| crystal | space group | system | functional | remark | result | experimental value |
|---|---|---|---|---|---|---|
| trigonal Hf2ZrSnSe8 | P3m1, #156 | +2.4% shear strain between [11-20] and [0001] | M08-SO | - | theoretical direct band gap 3.658 eV | - |
| monoclinic NH4(HF)7F | P2_1/c, #14 | - | r2SCAN+rVV10 | - | principal EFG component Vzz at the N site 0.22 ×10²¹ V/m²; ηQ(N) 0.39; N quadrupolar coupling magnitude 0.107 MHz; highest ν_NQR(N) 0.091 MHz | - |
| orthorhombic TaO(PO4) | Pnma, #62 | Ta-site vacancy, in the growth that favours it most | r2SCAN with HSE06 band edges | further charges may be stable; By its imaginary polar vibration the perfect crystal would distort at 0 K, and these numbers are for the undistorted form | defect formation energy ΔHD,q (q = -3, EF = EV) 15.65 eV; defect formation energy ΔHD,q (q = -4, EF = EV) 18.86 eV; defect formation energy ΔHD,q (q = -5, EF = EV) 21.54 eV | - |
| anatase TiO2 | I41/amd | Al on Ti's site next to N on O's site | HSE06 | Al_Ti–N_O(+6) may not be converged; the host may rearrange around N_O(+7); N_O(+7) may not be converged | binding energy Eb (Al(Ti)′ + N(O)^••••••• → (Al(Ti)–N(O))^••••••, positive means attraction) 1.86 eV | - |
| amorphous aluminum zirconium lanthanum hafnium oxide (Al0.29Zr0.29La0.25Hf0.17O1.73) | - | - | r2SCAN with HSE06's shift | a learned potential made the glass | theoretical Tauc gap 5.360 eV; optical constant n at 633 nm 2.005 | - |
| cubic MgTe | F-43m, #216 | F at an interstitial site | r2SCAN+rVV10, against HSE06's band edges | - | acceptor level above the VBM 0.82 eV; depth ΔE of the deepest defect level from the closer of Ec and Ev 0.82 eV | - |
| hexagonal Sc3AgGa5 | P-62m, #189 | - | r2SCAN | - | phonon resistivity ρph perpendicular to c at room temperature 72.69 uOhm cm; 300 K lattice-scattering resistivity along c 62.87 uOhm cm; total EPC strength λ 0.830; electron mean free path at room temperature 3.683 nm | - |
| In2S | Cmcm | - | HSE06 | - | volume per atom 25.0 Å3/atom | - |
| arsenopyrite-type FeSbS | - | - | r2SCAN | - | density 7.05 g/cm³; formation energy with respect to competing phases 119 meV per atom; cohesion energy 3.62 eV atom⁻¹ | density = 6.72 g/cm³ (gudmundite, measured on natural mineral) |
| L12 CrPt3 | Pm-3m | +1.5% biaxial strain in the (001) plane, other dimensions held | BEEF-vdW | - | N(E) within ~0.2 eV of EF 1.444 states/eV per atom; spin polarization around the Fermi energy 53.22 %; max. atomic spin moment ms 3.003 Bohr magnetons; strain energy Es 8.159 meV per atom; ⟨σ∥⟩ (tension positive) 5.560 GPa | unstrained CrPt3 (Pm-3m): ordered moment = 2.22 μB (for Cr, 300 K, ordered alloy) |
| defect chalcopyrite ZnGa2S4 | I-4, #82 | Cr-on-Zn substitution | r2SCAN with HSE06 band edges | - | no. of unpaired e⁻ (charge +2) 2; no. of unpaired e⁻ (charge +1) 3; no. of unpaired e⁻ (charge 0) 4; no. of unpaired e⁻ (charge -1) 5 | - |
| tetragonal Sc5PdGa2 | I4/mcm, #140 | - | r2SCAN | - | ρ × λ (worst axis) 37.9 ×10⁻¹⁶ Ω m² | - |
| monoclinic Y6AuTe5 | C2/m, #12 | - | r2SCAN+rVV10 | - | 4d-projected electron count per Y site in the occupied bands 2.2; occupied Y 4d band center relative to the Fermi level -2.99 eV; 5d-projected electron count per Au site in the occupied bands 9.4; occupied Au 5d band center relative to the Fermi level -5.36 eV; 5s-projected electron count per Te site in the occupied bands 1.6; occupied Te 5s band center relative to the Fermi level -12.68 eV | - |
| monoclinic Zr2PdSi2 | C2/m, #12 | - | HSE06 | - | theoretical VBM–CBM gap 0.00 eV | - |
| AgCuS6 | P-1 | neutral Ag-on-Cu antisite, 32-atom cell, from the pure elements | r2SCAN+D3(BJ) | - | formation energy E_f 0.37 eV | - |
| triclinic Cm6OsBr10 | P-1, #2 | - | r2SCAN+rVV10 | - | Os spin moment magnitude (with SOC) 0.30 Bohr magnetons | - |